Computed values

CuGa3As2Se2 [P-4m2], Se on As's site by HSE06 -> (0/+1) CTL above the VBM 0.97 eV, (0/+1) CTL below the CBM 0.00 eV